Calculated properties

PET-OMAD-S (machine-learned potential) predicts that rhombohedral Ge3 Sn1 Te4 (space group #160) has a volume of the conventional unit cell (hexagonal axes) of 661.5 Å³ and a number of formula units Z of 3.

MS1 gives tetragonal Ge1 O4 Ti1 (space group #88) a volume of the conventional unit cell of 228.2 Å³, a number of formula units Z of 4 and a volume per atom of 9.508 Å³.

r²SCAN predicts that orthorhombic Al2 Cd1 Ir1 (space group #63) has a volume of the conventional unit cell (Z = 4) of 277.7 Å³.

LDA gives h-BN (space group #194) a volume of the conventional unit cell (4 atoms) of 34.54 Å³ and a volume per atom of 8.635 Å³.

GGA-PBEsol predicts that hexagonal Cd1 In2 O6 Sn1 (space group #187) has a volume of the conventional unit cell (Z = 1) of 138.0 Å³.

r2SCAN+rVV10 gives monoclinic Ac1 Ba3 Sb3 (space group #9) a volume of the conventional unit cell (28 atoms) of 1108 Å³ and a volume per atom of 39.58 Å³.

PET-OMat-S+D3(BJ) (machine-learned potential) gives monoclinic Bi1 Sb3 Se6 (space group #6) a volume of the conventional unit cell of 269.1 Å³ and a number of atoms in the cell of 10.

GGA-PBE predicts that cubic Hf1 Mn1 Os1 V1 (space group #216) has a volume of the conventional unit cell of 235.6 Å³ and a number of atoms in the cell of 16.

r2SCAN+SOC predicts that triclinic Cd1 P1 Sb1 (space group #1) has a volume of the conventional unit cell (6 atoms) of 160.9 Å³ and a volume per atom of 26.82 Å³.

GGA-PBEsol predicts that tetragonal Ni6 Pb1 Ti1 (space group #123) has a volume of the conventional unit cell (Z = 1) of 97.71 Å³ and a volume per atom of 12.21 Å³.

r2SCAN+rVV10 gives rhombohedral Cs1 O2 Tl1 (space group #166) a volume of the conventional unit cell (hexagonal axes, Z = 3) of 216.7 Å³ and a volume per atom of 18.06 Å³.

vdW-DF2 predicts that scheelite-type CaMoO4 (space group I41/a) has a volume of the conventional unit cell of 332.9 Å³ and a number of formula units Z of 4.

GGA-PBE gives ZnMnTe2 (space group P312) (remark: not the ground state) a volume of the conventional unit cell (12 atoms) of 288.9 Å³.

GGA-PBEsol predicts that orthorhombic Al7 Co2 Cu2 Ni3 (space group #38) has a volume of the conventional unit cell of 333.1 Å³ and a number of atoms in the cell of 28.

GGA-PBE gives rock-salt AgF (space group #225) a volume of the conventional unit cell (8 atoms) of 126.4 Å³ and a volume per atom of 15.81 Å³.

GGA-PBEsol predicts that tetragonal Ge2 Pt2 Sm1 (space group #129) has a volume of the conventional unit cell of 186.7 Å³, a number of formula units Z of 2 and a volume per atom of 18.67 Å³.

HSE06 predicts that ZrSe3 (space group P21/m) has a volume of the conventional unit cell of 206.3 Å³ and a number of formula units Z of 2.

GGA-PBEsol predicts that orthorhombic Cs1 Fr2 H4 Pt2 Rb1 (space group #38) has a volume of the conventional unit cell of 498.7 Å³ and a number of atoms in the cell of 20.

r2SCAN+rVV10 predicts that rhombohedral Li1 O6 Sb1 Te1 (space group #146) has a volume of the conventional unit cell (hexagonal axes, Z = 3) of 292.9 Å³ and a volume per atom of 10.85 Å³.

r²SCAN gives rhombohedral Al1 Be2 F7 (space group #148) a volume of the conventional unit cell (hexagonal axes, Z = 3) of 377.1 Å³.

HSE06 gives cubic pyrochlore Y₂Ge₂O₇ a volume of the conventional unit cell of 968.9 Å³ and a number of atoms in the cell of 88.

r2SCAN+D3(BJ) gives triclinic Br2 Cl1 Tl1 (space group #1) a volume of the conventional unit cell (8 atoms) of 251.1 Å³.

r²SCAN predicts that tetragonal Al2 Co1 Ru1 (space group #123) has a volume of the conventional unit cell of 49.84 Å³ and a number of atoms in the cell of 4.

vdW-DF-cx gives diamond-cubic Ge (space group #227) a volume of the conventional unit cell of 181.4 Å³ and a number of atoms in the cell of 8.